{"formula": "Sn5S2Se2Te", "sg": "R3m", "case": "+2.4% biaxial strain in the (10-10) plane, other dimensions held", "xc": "HSE06 hybrid DFT", "mean in-plane stress, positive in tension [GPa]": 1.638}